- yttrium rhodium aluminum germanide Y2Rh4AlGe3 (P-4m2, no. 115): r²SCAN hyperbolic window width 0.00 eV, mean imaginary part of the interband dielectric function from 800 to 2500 nm 34
- BaPd2Ga (Pmmn): r2SCAN+rVV10 net spin moment 0.00 μB/atom
- VAl (Cmcm): r2SCAN-L volume 14.1 Å³/atom
- beryllium cadmium zinc sulfide Be2CdZn2S5 (R3m, no. 160): GGA-PBEsol softest optical mode frequency at q = 0 (negative if unstable) 42.39 cm-1
- rubidium tungsten fluoride RbWF6 (P-1, no. 2): r2SCAN+U electric field gradient (EFG) V_zz at rubidium nuclei 3.40 ×10²¹ V/m², Rb quadrupolar asymmetry parameter η_Q 0.28, unsigned quadrupole coupling constant (QCC) of Rb 11.0 MHz, highest nuclear quadrupole resonance frequency of rubidium 5.57 MHz, electric field gradient (EFG) V_zz at tungsten nuclei -26.8 ×10²¹ V/m², W quadrupolar asymmetry parameter η_Q 0.85
- strontium lutetium copper selenide SrLuCuSe3 (Cmcm, no. 63): r²SCAN mean LO phonon frequency ω_LO 22 meV
- AlLa2Y (P4mm): r²SCAN density of states within about 0.2 eV of the Fermi energy 1.036 states/eV per atom, average Fermi velocity 2.906 10⁵ m/s, orientationally averaged unscreened plasma frequency 3.507 eV, in-plane Drude plasma frequency 3.814 eV, Drude plasma energy ħω_p along the c axis 2.791 eV, directionally averaged resistivity–mean free path product 15.96 10⁻¹⁶ Ω m²
- Ta-Rh-Zn compound TaRh2Zn (I4/mmm, no. 139): r²SCAN Ta-5d N(E_F) per eV per Ta atom 0.43, Rh-4d N(E_F) per eV per Rh atom 0.22, Zn-3d N(E_F) per eV per Zn atom 0.008
- yttrium nickel germanide Y2Ni3Ge2 (C2/m, no. 12): r²SCAN single-crystal elastic constant C46 -5.4 GPa
- ordered Zr0.5Ti0.5Co (Fm-3m, no. 225): N12 bulk modulus B_0 149 GPa
- Ca-Y-In compound Ca2YIn9 (P4/mmm, no. 123): r²SCAN nearest-neighbour In–In distance 3.28 angstrom, first-neighbor distance r(Y–In) 3.28 angstrom, first-neighbor distance r(Ca–In) 3.29 angstrom
- Mn-Al compound Mn3Al5 (Cmmm, no. 65): r²SCAN mean Bader effective charge Q_B of Mn -0.53 e, mean Bader effective charge Q_B of Al 0.32 e
- erbium antimonide Er4Sb3 (I-43d, no. 220): r2SCAN+rVV10 volume 26.5 Å³/atom
- Ga4SiO8 (C2/m, no. 12): QSGW with the vertex vertex-corrected QSGW band gap 6.51 eV, lowest direct QP bandgap (QSGW incl. vertex correction) 6.53 eV
- Pd5InBi2 (I4/mmm): r²SCAN (remark: metallic, and in good metals electrons carry most of the heat) bulk/shear modulus ratio 5.85, longitudinal speed of sound 3.28 km s⁻¹, S-wave velocity V_S 1.22 km s⁻¹, Debye-averaged speed of sound 1.39 km s⁻¹, T_Debye 156 K, minimum lattice thermal conductivity κ_min 0.45 W m-1 K-1
- lithium vanadium oxide Li3V5O8 (R-3m, no. 166): r²SCAN heat of formation -2.50 eV/atom
- hcp Ni (P63/mmc), -1.5% uniaxial strain along [0001]: WC net spin moment 0.62 μB/atom [expt.: unstrained Ni (fcc, Fm-3m): saturation moment per atom 0.604 μB]
- hafnium rhodium silicide HfRhSi (Pnma, no. 62): r²SCAN total DOS at the Fermi energy calculated with SOC 0.64 per eV per atom, E_coh (SOC) 6.43 eV/atom
- C12H12N2O3S (P-1, no. 2): r2SCAN+rVV10 single-crystal elastic constant C24 -0.4 GPa, single-crystal elastic constant C25 0.4 GPa, single-crystal elastic constant C26 0.6 GPa, single-crystal elastic constant C34 1.6 GPa, single-crystal elastic constant C35 2.9 GPa, single-crystal elastic constant C36 0.5 GPa
- potassium aluminum sulfide KAlS2 (R-3m, no. 166): r²SCAN softest optical mode frequency at q = 0 (negative if unstable) 119.6 cm-1, directionally averaged lattice thermal conductivity κ_L at room temperature 4.820 W m-1 K-1, lattice contribution to the thermal conductivity normal to the c axis at room temperature 5.408 W m-1 K-1, c-axis lattice thermal conductivity at room temperature 3.642 W m-1 K-1, average lattice thermal conductivity of the isotopically pure crystal at room temperature 4.852 W m-1 K-1
- rubidium beryllium titanium selenide Rb2BeTiSe4 (Fddd, no. 70): r2SCAN+rVV10 electric field gradient (EFG) V_zz at rubidium nuclei 2.39 ×10²¹ V/m², Rb quadrupolar asymmetry parameter η_Q 0.56, unsigned quadrupole coupling constant (QCC) of Rb 7.72 MHz, highest nuclear quadrupole resonance frequency of rubidium 4.06 MHz, electric field gradient (EFG) V_zz at beryllium nuclei -0.075 ×10²¹ V/m², Be quadrupolar asymmetry parameter η_Q 0.13
- orthorhombic Sb2Se3 (Pnma, no. 62): r2SCAN+rVV10 square root of the per-axis mean-square displacement (MSD) of Sb at 298 K 0.132 angstrom, square root of the per-axis mean-square displacement (MSD) of Se at 298 K 0.120 angstrom
- Pd-In compound Pd3In (Pm-3m, no. 221): LDA softest optical mode frequency at q = 0 (negative if unstable) 128.6 cm-1
- Zr2Ge (P-62m): r²SCAN (remark: without LO-TO splitting) ω_max(Γ) 276 cm-1